MnNbO6Sr2 (space group C2/c) by r2SCAN+U → ⟨μ_spin(Mn)⟩ including induced moments 4 Bohr magnetons